r2SCAN gives Zr2Cr3Fe [C2/m] a Zr 4d orbital occupancy per atom of 3.1, a band center ε_4d − E$_F$ of occupied Zr states of -1.81 eV, a Cr 3d orbital occupancy per atom of 5.0, a band center ε_3d − E$_F$ of occupied Cr states of -2.03 eV, a Fe 3d orbital occupancy per atom of 6.6 and a band center ε_3d − E$_F$ of occupied Fe states of -2.84 eV.

r2SCAN predicts that cubic NaCeOsH$_6$ [F$\bar{4}$3m, cubic] has a H 1s orbital occupancy per atom of 1.2 and a centroid of the occupied H 1s PDOS (E$_{VBM}$ = 0) of -4.68 eV.

r2SCAN predicts that orthorhombic Y$_3$Ag$_2$Ga$_3$ [Cmcm, orthorhombic] has an Y 4d orbital occupancy per atom of 2.0, a band center ε_4d − E$_F$ of occupied Y states of -1.98 eV, an Ag 4d orbital occupancy per atom of 9.7, a band center ε_4d − E$_F$ of occupied Ag states of -5.30 eV, a Ga 4s orbital occupancy per atom of 1.2 and a band center ε_4s − E$_F$ of occupied Ga states of -6.40 eV.

r²SCAN+rVV10 gives rhombohedral BaZr$_4$Te$_8$ [R$\bar{3}$m, rhombohedral] a Te 5p orbital occupancy per atom of 4.5 and a band center ε_5p − E$_F$ of occupied Te states of -3.15 eV.

r2SCAN gives orthorhombic CdPd$_2$PtO$_6$ [Cmmm, orthorhombic] a Cd 4d orbital occupancy per atom of 9.9, a band center ε_4d − E$_F$ of occupied Cd states of -7.51 eV, a Pd 4d orbital occupancy per atom of 8.0, a band center ε_4d − E$_F$ of occupied Pd states of -4.43 eV, a Pt 5d orbital occupancy per atom of 8.1 and a band center ε_5d − E$_F$ of occupied Pt states of -3.22 eV.

r²SCAN+U predicts that rhombohedral Fe$_3$CrSn$_2$(PO$_4$)$_6$ [R3, rhombohedral] has a Fe 3d orbital occupancy per atom of 5.6, a centroid of the occupied Fe 3d PDOS (E$_{VBM}$ = 0) of -7.32 eV, a Cr 3d orbital occupancy per atom of 4.0, a centroid of the occupied Cr 3d PDOS (E$_{VBM}$ = 0) of -3.07 eV, a Sn 5s orbital occupancy per atom of 1.3 and a centroid of the occupied Sn 5s PDOS (E$_{VBM}$ = 0) of -4.90 eV.

r2SCAN gives Ba2SrSc2O6 [I4/mmm] a Ba 5p orbital occupancy per atom of 5.9, a centroid of the occupied Ba 5p PDOS (E$_{VBM}$ = 0) of -11.23 eV, a Sc 3d orbital occupancy per atom of 1.3, a centroid of the occupied Sc 3d PDOS (E$_{VBM}$ = 0) of -2.23 eV, an O 2p orbital occupancy per atom of 5.2 and a centroid of the occupied O 2p PDOS (E$_{VBM}$ = 0) of -1.76 eV.

r2SCAN gives tetragonal CaY$_2$Ga$_9$ [P4/mmm, tetragonal] an Y 4d orbital occupancy per atom of 2.4, a band center ε_4d − E$_F$ of occupied Y states of -2.69 eV, a Ga 4s orbital occupancy per atom of 1.2, a band center ε_4s − E$_F$ of occupied Ga states of -5.94 eV, a Ga 4p orbital occupancy per atom of 2.0 and a band center ε_4p − E$_F$ of occupied Ga states of -3.11 eV.

r²SCAN+rVV10 gives MnFeSe4 [P2/m] a Mn 3d orbital occupancy per atom of 5.3, a band center ε_3d − E$_F$ of occupied Mn states of -3.57 eV, a Fe 3d orbital occupancy per atom of 6.5, a band center ε_3d − E$_F$ of occupied Fe states of -3.13 eV, a Se 4p orbital occupancy per atom of 4.5 and a band center ε_4p − E$_F$ of occupied Se states of -3.39 eV.

r2SCAN predicts that tetragonal CaIr$_4$Ge$_6$ [I$\bar{4}$2m, tetragonal] has an Ir 5d orbital occupancy per atom of 8.1, a band center ε_5d − E$_F$ of occupied Ir states of -3.74 eV, a Ge 4s orbital occupancy per atom of 1.5, a band center ε_4s − E$_F$ of occupied Ge states of -9.35 eV, a Ge 4p orbital occupancy per atom of 2.7 and a band center ε_4p − E$_F$ of occupied Ge states of -4.12 eV.

r2SCAN gives orthorhombic NiGeS [Pca2$_1$, orthorhombic] a S 3p orbital occupancy per atom of 4.5 and a centroid of the occupied S 3p PDOS (E$_{VBM}$ = 0) of -4.05 eV.

r²SCAN+rVV10 gives Li2Tl2USe4 [C2/m] a Se 4p orbital occupancy per atom of 4.6 and a centroid of the occupied Se 4p PDOS (E$_{VBM}$ = 0) of -2.48 eV.